Computed values

| Compound | Space group | Functional | Result |
|---|---|---|---|
| SrNb<sub>2</sub>Pt<sub>2</sub> | I4/mmm, tetragonal | HSE06 | unit cell volume (Z = 2) 215.0 Å³; volume per atom 21.50 Å³ |
| LaCu<sub>4</sub>Ag<sub>2</sub> | I4/mmm, tetragonal | PBEsol | unit cell volume (14 atoms) 225.3 Å³ |